DFT results

Q: What does DFT (r2SCAN) give for Nb3BAs (space group No. 63)?
A: The energy above hull is 103 meV/atom, the cohesive energy is 6.33 eV/atom, the states at Fermi level is 0.47 per eV per atom, the unenhanced Sommerfeld coefficient is 5.60 mJ/(mol K²) and the density is 7.96 g/cm³.